We ran DFT-r2SCAN on CuPd<sub>3</sub>Sr<sub>2</sub>Ge<sub>4</sub> [P-4m2, tetragonal] and found that its electric field gradient V<sub>zz</sub> at Sr is 1.64 ×10²¹ V/m², its η<sub>Q</sub>(Sr) is 0.27, its unsigned quadrupole coupling constant (QCC) of Sr is 12.1 MHz, its highest nuclear quadrupole resonance frequency of strontium is 2.01 MHz, its electric field gradient V<sub>zz</sub> at Cu is 1.03 ×10²¹ V/m² and its η<sub>Q</sub>(Cu) is 0.00.